Simulation summary

1. YCl (Pm-3m): rev-vdW-DF2 cell volume V 40.68 Å³, number of formula units Z 1
2. Ti3Fe2Ga (P4/mmm): r²SCAN cell volume V 81.84 Å³, number of formula units Z 1, volume per atom 13.64 Å³
3. In4As3P (P-43m): r²SCAN cell volume V 221.7 Å³, number of formula units Z 1
4. BaSnN2 (P4/nmm): r²SCAN cell volume V 143.1 Å³, number of atoms in the cell 8
5. HfTi2Sb (P21/m): r²SCAN cell volume V 155.9 Å³, number of formula units Z 2
6. TiW2 (Cmmm): r²SCAN cell volume V 190.8 Å³, number of formula units Z 4
7. LaIn2 (P6/mmm): SCAN+rVV10 cell volume V (Z = 1) 83.51 Å³, volume per atom 27.84 Å³
8. W2MoPt (Pmmm): OFR2 cell volume V 62.13 Å³, number of atoms in the cell 4